MgHgMoO4 (space group F-43m)
functional: DFT (r2SCAN)
unit cell volume (Z = 4): 625.8 Å³

As2CrTi (space group P-3m1, No. 164)
functional: optPBE-vdW
unit cell volume: 68.98 Å³
number of atoms in the cell: 4

Cu4Ga2Zr3 (space group P-62m, No. 189)
functional: r2SCAN+D3(BJ)
unit cell volume (9 atoms): 141.1 Å³

diamond cubic Si (space group Fd-3m, No. 227)
functional: LAK
unit cell volume (8 atoms): 162.9 Å³

PdRhSbSc (space group F-43m, No. 216)
functional: DFT (r2SCAN)
unit cell volume: 273.3 Å³
number of atoms in the cell: 16

TaSiGe (space group P3112)
functional: DFT (r2SCAN)
unit cell volume (Z = 3): 136.8 Å³

Ni4SeTe3 (space group P-6m2, No. 187)
functional: AM05
unit cell volume: 138.2 Å³
number of atoms in the cell: 8

HfPd4Si4W3 (space group Pm, No. 6)
functional: DFT (r2SCAN)
unit cell volume: 177.1 Å³
number of formula units Z: 1

BaCuB2O5 (space group C2)
functional: revPBE
unit cell volume: 256.1 Å³
number of atoms in the cell: 18
volume per atom: 14.23 Å³

stannite Cu2CdGeSe4 (space group I-42m)
functional: DFT (PBEsol)
unit cell volume: 361.8 Å³
number of formula units Z: 2
volume per atom: 22.61 Å³

GaAlP2 (space group Cm)
functional: PET-MAD-S 1.6 (machine-learned potential)
unit cell volume (24 atoms): 490.5 Å³

Cl5CsGaK (space group Imm2, No. 44)
functional: BLYP
unit cell volume: 618.4 Å³
number of atoms in the cell: 16
volume per atom: 38.65 Å³

CSc2 (space group P-3m1, No. 164)
functional: DFT (LDA)
unit cell volume: 51.02 Å³
number of atoms in the cell: 3
volume per atom: 17.01 Å³

Cd2O5Zn3 (space group Imm2, No. 44)
functional: SOGGA
unit cell volume: 267.0 Å³
number of formula units Z: 2

Mg2HgZnSe4 (space group I-42m)
functional: r2SCAN+rVV10
unit cell volume (16 atoms): 411.7 Å³
volume per atom: 25.73 Å³

Al5CuIr4 (space group P4/mmm, No. 123)
functional: PET-MAD-S 1.6 (machine-learned potential)
unit cell volume: 133.7 Å³
number of atoms in the cell: 10
volume per atom: 13.37 Å³